Simulation summary

| crystal | symmetry | system | theory | remark | result |
|---|---|---|---|---|---|
| SrDy2S4 | Pnma | at 600 K | r²SCAN | - | median free path of the heat carriers 16 nm; median group velocity v_g of the heat carriers 2.2 km/s; median lifetime of the phonons responsible for heat conduction 5.2 ps |
| ErPtAl | Pnma | - | r²SCAN | - | width of the energy range where the principal components of Re ε differ in sign 0.00 eV; mean imaginary part of the interband dielectric function from 800 to 2500 nm 37 |
| triclinic Ca2O10Si2SnTi | P-1 | - | r²SCAN | - | Ti quadrupolar coupling constant C_Q (absolute value) 66.1 MHz; maximum titanium nuclear quadrupole resonance (NQR) frequency 14.1 MHz; principal EFG component V_zz at the Sn site -14.5 ×10²¹ V/m²; η of the EFG at Sn 0.22; principal EFG component V_zz at the Si site -0.97 ×10²¹ V/m²; η of the EFG at Si 0.66 |
| tetragonal Al2MgN4Si | I-42m | beryllium at the aluminum position (Be_Al), under the most favorable growth conditions for the defect | r²SCAN with HSE06 band edges | further charges may be stable | E_f(q = 0, E_F = E_VBM) 2.60 eV; E_f(q = -1, E_F = E_VBM) 3.82 eV |